- ZrAg3 (space group Pmmn): r²SCAN (remark: metallic, and in good metals electrons carry most of the heat) ratio of bulk to shear moduli (K/G) 3.18, longitudinal sound velocity vL 4.24 km s⁻¹, transverse sound velocity 2.00 km s⁻¹, vm 2.25 km s⁻¹, ΘD 254 K, minimum lattice thermal conductivity 0.66 W m-1 K-1
- Ca4RhAg (space group C2/c): r²SCAN (remark: metallic, and in good metals electrons carry most of the heat) ratio of bulk to shear moduli (K/G) 2.50, longitudinal sound velocity vL 3.64 km s⁻¹, transverse sound velocity 1.86 km s⁻¹, vm 2.08 km s⁻¹, ΘD 201 K, minimum lattice thermal conductivity 0.43 W m-1 K-1